DFT results

According to r2SCAN with HSE06 band edges, Al_Mg in CaMgSi [No. 62] (in the growth that favours it most) has a formation energy with Fermi level in mid gap of 0.15 eV.
At the DFT (r2SCAN) level, Ti2PdCu3 [No. 15] shows a net magnetic moment of 0.00 μB per atom.